First-principles data

Formula	Theory	Interface energy E_int [J/m2]
V on Si(001)	r2SCAN meta-GGA	0.13
ScAg4 on 6H-SiC(0001)	r2SCAN meta-GGA	1.29
interface between Rh₂Ge and GaAs(001)	r2SCAN meta-GGA	0.851
PdCu on 6H-SiC(000-1)	r2SCAN meta-GGA	1.02
interface between ScB₂ and diamond(110)	r2SCAN meta-GGA	4.33
interface between Sc₃RuC₄ and Ge(110)	r2SCAN meta-GGA	-0.12
interface between VPd₃ and diamond(001)	r2SCAN meta-GGA	4.09
interface between ScGa₂ and AlGaSb₂(001)	r2SCAN meta-GGA	0.55
YS on AlGaN2(0001)	r2SCAN meta-GGA	0.45
Pd2Ge on Ge(111)	r2SCAN meta-GGA	0.76
RhSi on Si(110), with segregated Li	r2SCAN meta-GGA	0.87
interface between Tl and CdS(0001̄)	r2SCAN meta-GGA	0.16
interface between TiSi and H-terminated diamond(001)	r2SCAN meta-GGA	1.99
interface between LaZn and diamond(001)	r2SCAN meta-GGA	2.22
V3Rh on InGaP2(001)	r2SCAN meta-GGA	0.19